DFT results

Formula; Space group; Functional; Cell volume [Å³]; Number of atoms in the cell; Volume per atom [Å³]
UGe3; C2/m; DFT (r2SCAN); 160.8; 8; 20.10